At the r²SCAN+rVV10 level, BeTl2Br4 (space group P2_1/m) shows a mean Bader basin volume (Tl) of 31.1 Å³, a mean Bader basin volume (Be) of 2.1 Å³ and a mean Bader basin volume (Br) of 35.9 Å³. According to r2SCAN, Sn2CdCe (space group P4/mmm) has a mean Bader basin volume (Ce) of 22.1 Å³, a mean Bader basin volume (Cd) of 23.5 Å³ and a mean Bader basin volume (Sn) of 28.9 Å³. At the r2SCAN level, BaSnF4 (space group R-3m) shows a mean Bader basin volume (Ba) of 23.7 Å³, a mean Bader basin volume (Sn) of 19.9 Å³ and a mean Bader basin volume (F) of 15.7 Å³. At the r2SCAN level, Pt3Ti5 (space group P6_3/mcm) shows a mean Bader basin volume (Ti) of 11.0 Å³ and a mean Bader basin volume (Pt) of 25.3 Å³. At the r²SCAN+U level, Ba3Fe2TcO9 (space group P-3m1) shows a mean Bader basin volume (Ba) of 20.7 Å³, a mean Bader basin volume (Fe) of 7.8 Å³, a mean Bader basin volume (Tc) of 8.8 Å³ and a mean Bader basin volume (O) of 12.2 Å³. According to r2SCAN, Bi2TaTi4 (space group I4/mcm) has a mean Bader basin volume (Ti) of 13.5 Å³, a mean Bader basin volume (Ta) of 24.8 Å³ and a mean Bader basin volume (Bi) of 35.4 Å³. At the r2SCAN level, Zn2Pt8V (space group C2/m) shows a mean Bader basin volume (V) of 9.1 Å³, a mean Bader basin volume (Pt) of 16.7 Å³ and a mean Bader basin volume (Zn) of 10.2 Å³. According to r2SCAN, Sn2Au2Sr (space group P4/nmm) has a mean Bader basin volume (Sr) of 20.5 Å³, a mean Bader basin volume (Au) of 28.3 Å³ and a mean Bader basin volume (Sn) of 24.5 Å³. At the r²SCAN+U level, NaPu2F8 (space group P-1) shows a mean Bader basin volume (Na) of 9.0 Å³, a mean Bader basin volume (Pu) of 15.9 Å³ and a mean Bader basin volume (F) of 13.8 Å³. According to r2SCAN, GdBaLiS3 (space group Cmcm) has a mean Bader basin volume (Li) of 3.3 Å³, a mean Bader basin volume (Ba) of 26.9 Å³, a mean Bader basin volume (Gd) of 16.6 Å³ and a mean Bader basin volume (S) of 32.7 Å³. At the r2SCAN level, Sr2Rh12Si7 (space group P-6) shows a mean Bader basin volume (Sr) of 15.8 Å³, a mean Bader basin volume (Rh) of 17.3 Å³ and a mean Bader basin volume (Si) of 11.1 Å³. At the r2SCAN level, Sn3AlTi12 (space group Pmmm) shows a mean Bader basin volume (Ti) of 14.7 Å³, a mean Bader basin volume (Al) of 23.6 Å³ and a mean Bader basin volume (Sn) of 28.9 Å³. At the r2SCAN level, Na4In3AlSe8 (space group R-3m) shows a mean Bader basin volume (Na) of 9.7 Å³, a mean Bader basin volume (In) of 16.5 Å³, a mean Bader basin volume (Al) of 6.3 Å³ and a mean Bader basin volume (Se) of 34.9 Å³. According to r²SCAN+U, WTaCoO6 (space group P4_2nm) has a mean Bader basin volume (Co) of 9.1 Å³, a mean Bader basin volume (Ta) of 9.0 Å³, a mean Bader basin volume (W) of 9.7 Å³ and a mean Bader basin volume (O) of 12.3 Å³. At the r²SCAN+rVV10 level, CeBa4S6 (space group R-3c) shows a mean Bader basin volume (Ba) of 27.6 Å³, a mean Bader basin volume (Ce) of 17.8 Å³ and a mean Bader basin volume (S) of 33.0 Å³. At the r2SCAN level, Ir2Mo (space group Pnma) shows a mean Bader basin volume (Mo) of 12.0 Å³ and a mean Bader basin volume (Ir) of 15.8 Å³. According to r2SCAN, SnAlCu6 (space group Pmm2) has a mean Bader basin volume (Cu) of 13.2 Å³, a mean Bader basin volume (Al) of 8.2 Å³ and a mean Bader basin volume (Sn) of 17.2 Å³. At the r²SCAN+U level, CrGa2NiO6 (space group C2/c) shows a mean Bader basin volume (Ni) of 8.5 Å³, a mean Bader basin volume (Ga) of 8.5 Å³, a mean Bader basin volume (Cr) of 6.9 Å³ and a mean Bader basin volume (O) of 12.1 Å³. According to r2SCAN, Ir3Zr4 (space group R-3m) has a mean Bader basin volume (Zr) of 14.3 Å³ and a mean Bader basin volume (Ir) of 26.7 Å³. At the r2SCAN level, Ta2FeCaN4 (space group Cmcm) shows a mean Bader basin volume (Ca) of 10.9 Å³, a mean Bader basin volume (Fe) of 9.0 Å³, a mean Bader basin volume (Ta) of 10.5 Å³ and a mean Bader basin volume (N) of 12.0 Å³. According to r2SCAN, Ta9Pb12O20F29 (space group I4/m) has a mean Bader basin volume (Pb) of 20.5 Å³, a mean Bader basin volume (Ta) of 9.1 Å³, a mean Bader basin volume (O) of 15.5 Å³ and a mean Bader basin volume (F) of 12.9 Å³. At the r²SCAN+U level, Rb2K4Co2O5 (space group P42/mnm) shows a mean Bader basin volume (Rb) of 28.1 Å³, a mean Bader basin volume (K) of 20.1 Å³, a mean Bader basin volume (Co) of 16.7 Å³ and a mean Bader basin volume (O) of 18.6 Å³. At the r2SCAN level, Cu2Rh3Ba (space group P6/mmm) shows a mean Bader basin volume (Ba) of 22.3 Å³, a mean Bader basin volume (Rh) of 18.7 Å³ and a mean Bader basin volume (Cu) of 12.9 Å³. At the r2SCAN level, Zn3PdSr3 (space group C2/m) shows a mean Bader basin volume (Sr) of 22.9 Å³, a mean Bader basin volume (Pd) of 29.4 Å³ and a mean Bader basin volume (Zn) of 31.5 Å³.